Calculated properties

formula; space group; system; functional; result
monoclinic Cr2Ir2C; C2/m; -; vdW-DF-C09; N(E) within ~0.4 eV of EF 0.780 states/eV per atom
cubic Ca3InO; Pm-3m; V_O[0], 35 atoms per supercell; GGA-PBEsol; N(E) within ~0.4 eV of EF 0.606 states/eV per atom
Ta4Nb2C3; P3m1; -; optB88-vdW; N(E) within ~0.4 eV of EF 0.342 states/eV per atom
orthorhombic ordered Hf1.5Zr0.5Co; Pmc2_1; -; r2SCAN meta-GGA; "N(E) within ~0.4 eV of EF 0.689 states/eV per atom; G_VRH 44.51 GPa; Hill Young's modulus EH 120.3 GPa; Poisson's ratio (Voigt–Reuss–Hill average) 0.352; polycrystalline P-wave velocity 4.132 km s⁻¹; polycrystalline transverse sound velocity 1.976 km s⁻¹"
Cr3Si-type Nb3Si; -; Sb_Nb, 1 out of 24; r²SCAN+D3(BJ)-ATM; N(E) within ~0.4 eV of EF 0.768 states/eV per atom
monoclinic ordered WNbS2Te0.5Se1.5; Pm; -; r²SCAN+rVV10; "N(E) within ~0.4 eV of EF 0.357 states/eV per atom; largest normal-mode wavenumber at the simulation cell's Brillouin-zone center 410.6 cm-1"
LaAg8Cu4; C2/m; Pd substituting for Ag (14-fold site), 1 in 16; GGA-PBEsol; N(E) within ~0.4 eV of EF 0.345 states/eV per atom
SrPd3Si; C2/m; Ag substituting for Pd (12-fold site), 1 in 18; r2SCAN meta-GGA; N(E) within ~0.4 eV of EF 0.395 states/eV per atom